| Compound | Symmetry | System | Theory | Remark | Result |
|---|---|---|---|---|---|
| rhombohedral rubidium silver bismuth chloride RbAg2BiCl6 | R3 | - | r2SCAN shifted to the HSE06 gap + spin-orbit coupling | - | refractive index at 589 nm (across c) 2.04; refractive index at 589 nm (along c) 2.02 |
| tetragonal CaMg3SiN4 | I41/a | phosphorus substitutional on silicon | r2SCAN with HSE06 band edges | - | unpaired electrons (charge +1) 0.00; unpaired electrons (charge 0) 1 |
| trigonal barium lutetium uranium oxide Ba3Lu2UO9 | P-3m1 | - | r²SCAN | - | energy above hull 0.0 meV/atom; cohesive energy 6.56 eV/atom; density 7.89 g/cm³; formation energy with spin-orbit coupling -3.522 eV/atom |
| monoclinic intermetallic Ca8Pd2In | C2/m | - | r²SCAN | elastically unstable | elastic constant (C11) 53.3 GPa; elastic constant (C12) 17.8 GPa; elastic constant (C13) 20.0 GPa; elastic constant (C22) 62.7 GPa; elastic constant (C23) 14.8 GPa; elastic constant (C33) 45.9 GPa |
| ordered Hf0.5Zr0.5O2 | P-1 | - | r²SCAN | - | elastic constant (C24) -3.0 GPa; elastic constant (C25) 7.4 GPa; elastic constant (C26) 0.1 GPa; elastic constant (C34) -1.2 GPa; elastic constant (C35) -8.4 GPa; elastic constant (C36) -4.9 GPa |
| triclinic gold bismuth sulfide Au5BiS4 | P-1 | - | vdW-DF-C09 | - | density of states within about 0.2 eV of the Fermi level 0.038 states/eV per atom |
| orthorhombic BeGeN2 | Pna21 | temperature: 300 | r²SCAN | - | lattice thermal conductivity in its best direction at 300 K by the Boltzmann equation in r2SCAN 68.94 W/(m K); mean lattice thermal conductivity with one isotope of each element at 300 K by the Boltzmann equation in r2SCAN 79.80 W/(m K); share of the heat-carrying phonons' scattering that is by four-phonon collisions at 300 K by the Boltzmann equation in r2SCAN 1.0 %; free path beyond which half of the heat is carried at 300 K by the Boltzmann equation in r2SCAN 305.6 nm; lattice thermal conductivity along a at 300 K by the Boltzmann equation in r2SCAN 66.04 W/(m K); lattice thermal conductivity along b at 300 K by the Boltzmann equation in r2SCAN 68.86 W/(m K) |
| monoclinic intermetallic LaIr2Sn2 | P21/m | - | r²SCAN | - | formation energy -0.66 eV/atom |